Computed values

Calculations on Sc migration by the vacancy mechanism in ZnO (wurtzite, on Zn's site, paired with a vacancy of Zn, charge -1) with RPA+ on r2SCAN's orbitals (remark: this method missed its lab check) yield an Em in the (0 0 1) plane of 1.33 eV.

With HSE06 on a learned potential's paths, we obtain for Zn diffusion via vacancies in ordered Cd0.2Zn0.8Se in I-4m2 (ion charge: 2, path: the easiest) an activation energy for migration of 1.19 eV.

With hybrid DFT (HSE06), we obtain for Ga-vacancy-assisted migration of Ga-site B in zincblende GaAs (q=-3) (remark: this method missed its lab check) a three-dimensional diffusion barrier of 3.13 eV.

Calculations on Y-vacancy-assisted migration of Y-site Si in rhombohedral YOF (q=-2) with hybrid DFT (HSE06) yield an Em in the (0 0 1) plane of 2.77 eV and a max. ETS over solute jumps of 2.11 eV.

With DFT (r2SCAN), we obtain for Zn migration by the interstitial mechanism in AlN (wurtzite, charge +2) (remark: this method missed its lab check) an Em in the (0 0 1) plane of 0.79 eV.

Calculations on Mo-vacancy-assisted migration of Mo-site Ni in bcc Mo with DFT (r2SCAN) yield a three-dimensional migration energy of 1.32 eV, a max. ETS over solute jumps of 0.79 eV, a diffusion activation energy of 4.15 eV, an energy required to form a vacancy of 3.07 eV and an impurity-vacancy binding energy (positive for attraction) of 0.23 eV.

With CCSD(T) embedded in RPA+, we obtain for O diffusion via vacancies in β-Ga2O3 (q=+2) (remark: not checked against measurements) an activation energy for one hop over the second-shortest distance (2.65 Å) of 1.77 eV.

With hybrid DFT (HSE06), we obtain for In-vacancy-assisted migration of In-site Ti in bixbyite In2O3 (q=-2) (remark: The lowest form's or the saddle's largest moves, in the smaller cell and then in HSE06, add up to over 0.8 Å, so HSE06's value is less sure; r2SCAN's value in the smaller cell, where this and the later corrections are taken, differs from the larger cell's by 0.25 eV; this method missed its lab check) a three-dimensional diffusion barrier of 2.57 eV.

With CCSD(T) embedded in RPA+, we obtain for diffusion of interstitial S in zincblende AlAs (q=0) (remark: The region's orbitals weren't clearly set apart from the rest in both structures, so the two regions may not be alike) a three-dimensional diffusion barrier of 0.89 eV.

With DFT (r2SCAN), we obtain for diffusion of interstitial Co in monoclinic ZrO2 (q=+2, unpaired electrons: 1) (remark: If the spin changes on the way, to 3 unpaired electrons, the barrier in r2SCAN could be as low as 2.90 eV; If the spin changes on the way, to 3 unpaired electrons, the barrier in HSE06 could be as low as 2.59 eV) an Em along [1 0 1] of 3.29 eV and an upper bound to the energy barrier for migration in three dimensions of 3.34 eV.

With hybrid DFT (HSE06), we obtain for diffusion of interstitial S in rocksalt MgO (q=0) a three-dimensional migration energy of 1.36 eV.

With r2SCAN on a learned potential's paths, we obtain for diffusion of interstitial Li in Li8TaNb7O24 (lithium tantalum niobium oxide) in R3 (ion charge: 1, path: the easiest) an activation energy for migration of 0.84 eV.